| Compound | Symmetry | Functional | Volume of the unit cell [Å³] | Number of formula units Z |
|---|---|---|---|---|
| Au2Ca2AsSb | P3m1, No. 156 | OFR2 | 138.6 | 1 |